First-principles data

| crystal | space group | case | theory | remark | result |
|---|---|---|---|---|---|
| rhombohedral K<sub>3</sub>Ag<sub>3</sub>As<sub>2</sub> | R-3m, No. 166 | small hole polaron | r2SCAN+rVV10 | no self-trapped carrier was found | self-trapping energy E<sub>ST</sub> 0.00 eV |
| C20H4F10O6 | P21/c | self-trapped electron | r2SCAN+rVV10 | - | self-trapping energy E<sub>ST</sub> 0.97 eV; E<sub>c</sub> − E<sub>t</sub> 2.93 eV; distortion energy E<sub>dist</sub> 1.96 eV; activation energy for hopping 0.81 eV |
| monoclinic SrGaTaO<sub>5</sub> | C2/c, No. 15 | small hole polaron | r²SCAN | - | self-trapping energy E<sub>ST</sub> 0.84 eV; trap level above the valence band edge 2.33 eV; distortion energy E<sub>dist</sub> 1.49 eV |
| zinc blende cadmium sulfide | - | self-trapped electron polaron | r²SCAN | no self-trapped carrier was found | self-trapping energy E<sub>ST</sub> 0.00 eV |
| monoclinic CdZn<sub>2</sub>S<sub>3</sub> | Cc, No. 9 | self-trapped electron polaron | r²SCAN | no self-trapped carrier was found | self-trapping energy E<sub>ST</sub> 0.00 eV |
| monoclinic C<sub>8</sub>H<sub>4</sub>F<sub>3</sub>N | P2<sub>1</sub>/c, No. 14 | self-trapped electron polaron | r2SCAN+rVV10 | - | self-trapping energy E<sub>ST</sub> 0.37 eV; E<sub>c</sub> − E<sub>t</sub> 0.78 eV; distortion energy E<sub>dist</sub> 0.41 eV |
| monoclinic BaSF | C2/m, No. 12 | small hole polaron | r²SCAN | - | self-trapping energy E<sub>ST</sub> 0.57 eV; trap level above the valence band edge 1.28 eV; distortion energy E<sub>dist</sub> 0.71 eV; activation energy for hopping 0.11 eV |
| pyrochlore lutetium stannate | - | self-trapped electron polaron | r²SCAN | no self-trapped carrier was found | self-trapping energy E<sub>ST</sub> 0.00 eV |